Calculations on a W contact to In2AsP(110) with DFT-r2SCAN yield an interfacial energy of 1.66 J m-2.